DFT results

| formula | system | theory | VBM depth below vacuum [eV] |
|---|---|---|---|
| calcite-type InBO₃ | (10-17) surface plane, half a plane of InO₂ termination above BO, from the bulk band edges | HSE06 | 8.38 |